Calculated properties

| Formula | Symmetry | Method | Result |
|---|---|---|---|
| Ga4N3P | P3m1 | PET-OMat-S (machine-learned potential) | conventional cell volume 109.7 Å³; number of atoms in the cell 8 |
| monoclinic Ga4N3As | No. 8 | GGA-PBEsol | conventional cell volume (16 atoms) 221.5 Å³; volume per atom 13.84 Å³ |